Simulation summary

At the r2SCAN+U+rVV10 level, Y₂CoHfO₆ (P2₁/c) shows a net moment of 0.00 μB/formula unit.